Simulation summary

Compound  Space group  Method  Remark  Result
HfNi3Pt4  I4/mmm  r²SCAN  -  energy above the hull (EAH) 94 meV atom⁻¹; E$_{coh}$ 5.91 eV/atom; DOS at the Fermi level 0.93 per eV per atom; Sommerfeld parameter γ from the bare DOS at E$_F$ 17.52 mJ/(mol K²); density 16.66 g cm⁻³; DFT+SOC formation energy -0.515 eV/atom
Au$_4$CuIn$_2$Sr  R$\bar{3}$m  r²SCAN  -  energy above the hull (EAH) 81 meV atom⁻¹; E$_{coh}$ 3.40 eV/atom; DOS at the Fermi level 0.34 per eV per atom; Sommerfeld parameter γ from the bare DOS at E$_F$ 6.32 mJ/(mol K²); density 11.35 g cm⁻³; DFT+SOC formation energy -0.377 eV/atom
La12ZnSn3  P4/mmm  r²SCAN  -  energy above the hull (EAH) 29 meV atom⁻¹; E$_{coh}$ 4.08 eV/atom; DOS at the Fermi level 1.29 per eV per atom; Sommerfeld parameter γ from the bare DOS at E$_F$ 48.8 mJ/(mol K²); density 6.82 g cm⁻³; DFT+SOC formation energy -0.432 eV/atom
AlAuSe$_2$  P2$_1$/m  r2SCAN+rVV10  -  energy above the hull (EAH) 90 meV atom⁻¹; E$_{coh}$ 3.80 eV/atom; DOS at the Fermi level 0.06 per eV per atom; Sommerfeld parameter γ from the bare DOS at E$_F$ 0.60 mJ/(mol K²); density 6.16 g cm⁻³; DFT+SOC formation energy -0.554 eV/atom
FeRh  R$\bar{3}$m  r²SCAN  -  energy above the hull (EAH) 154 meV atom⁻¹; E$_{coh}$ 5.13 eV/atom; DOS at the Fermi level 0.80 per eV per atom; Sommerfeld parameter γ from the bare DOS at E$_F$ 3.76 mJ/(mol K²); density 10.08 g cm⁻³
AgMg$_6$Sc  P4/mmm  r²SCAN  -  energy above the hull (EAH) 39 meV atom⁻¹; E$_{coh}$ 2.19 eV/atom; DOS at the Fermi level 0.41 per eV per atom; Sommerfeld parameter γ from the bare DOS at E$_F$ 7.68 mJ/(mol K²); density 2.92 g cm⁻³
InNi$_3$Sn$_5$  P6/mmm  r²SCAN  -  energy above the hull (EAH) 124 meV atom⁻¹; E$_{coh}$ 3.66 eV/atom; DOS at the Fermi level 0.62 per eV per atom; Sommerfeld parameter γ from the bare DOS at E$_F$ 13.05 mJ/(mol K²); density 7.89 g cm⁻³; DFT+SOC formation energy -0.033 eV/atom
La5Sn2Te2  Cmce  r2SCAN+rVV10  -  energy above the hull (EAH) 31 meV atom⁻¹; E$_{coh}$ 4.97 eV/atom; DOS at the Fermi level 0.74 per eV per atom; Sommerfeld parameter γ from the bare DOS at E$_F$ 15.75 mJ/(mol K²); density 6.70 g cm⁻³; DFT+SOC formation energy -1.294 eV/atom
InLa$_2$Rh$_3$  R$\bar{3}$m  r²SCAN  -  energy above the hull (EAH) 36 meV atom⁻¹; E$_{coh}$ 5.17 eV/atom; DOS at the Fermi level 0.41 per eV per atom; Sommerfeld parameter γ from the bare DOS at E$_F$ 5.88 mJ/(mol K²); density 9.47 g cm⁻³
AlBaPt  Pnma  r²SCAN  -  energy above the hull (EAH) 87 meV atom⁻¹; E$_{coh}$ 4.60 eV/atom; DOS at the Fermi level 0.61 per eV per atom; Sommerfeld parameter γ from the bare DOS at E$_F$ 4.32 mJ/(mol K²); density 7.30 g cm⁻³; DFT+SOC formation energy -0.810 eV/atom
Ga$_2$In$_2$Y$_5$  Cmce  r²SCAN  -  energy above the hull (EAH) 60 meV atom⁻¹; E$_{coh}$ 4.06 eV/atom; DOS at the Fermi level 0.71 per eV per atom; Sommerfeld parameter γ from the bare DOS at E$_F$ 15.03 mJ/(mol K²); density 5.61 g cm⁻³
HoCuPb  P63mc  r²SCAN  4f levels left out  energy above the hull (EAH) 28 meV atom⁻¹; DOS at the Fermi level 0.12 per eV per atom; Sommerfeld parameter γ from the bare DOS at E$_F$ 0.84 mJ/(mol K²); density 10.98 g cm⁻³; DFT+SOC formation energy -0.509 eV/atom